First-principles data

MACE-MPA-0 (machine-learned potential) predicts that W₈CoNiSi₂ (space group P422, No. 89) has a unit-cell volume of 169.9 Å³, a number of atoms in the cell of 12 and a volume per atom of 14.16 Å³.

GGA-PBE predicts that HfW4C5 (space group P-6m2) has a unit cell volume (10 atoms) of 108.2 Å³.